triclinic AgTiF6 (P-1) / Boltzmann equation in the hybrid HSE06 / mean width of the phonons, as a share of their frequency, in HSE06 at 300 K: 10.8 %
LaMoO3 (Pnma), temperature: 300 / Boltzmann equation in the hybrid HSE06 / mean width of the phonons, as a share of their frequency, in HSE06 at 300 K: 2.3 % / share of the lattice thermal conductivity that is tunnelling between modes in HSE06 at 300 K: 7.15 %